rigid-ion Morse (force field) run on SiGe3O8 (space group Immm) finished: unit cell volume = 219.5 Å³, number of formula units Z = 2, volume per atom = 9.148 Å³
r²SCAN run on Ga4AlAs5 (space group Imm2) finished: cell volume = 455.6 Å³, number of formula units Z = 2
HSE06 run on KGaSnSeS3 (space group P1, #1) finished: unit cell volume (7 atoms) = 207.4 Å³
r²SCAN run on ordered Hf0.25Ti0.75Mn (space group P4/mmm, #123) finished: conventional cell volume = 124.4 Å³, number of atoms in the cell = 8, volume per atom = 15.55 Å³
r²SCAN run on U2PtSi3 (space group Pmm2, #25) finished: volume of the unit cell = 117.8 Å³, number of atoms in the cell = 6
MACE-MPA-0 (machine-learned potential) run on Mg5Y (space group P2/m) finished: unit cell volume = 147.7 Å³, number of formula units Z = 1
HSE06 run on Ta5Pd (space group Cmmm, #65) finished: unit cell volume (12 atoms) = 209.1 Å³
r2SCAN+rVV10 run on LiAgCdSiO4 (space group I-4, #82) finished: volume of the conventional unit cell (16 atoms) = 194.4 Å³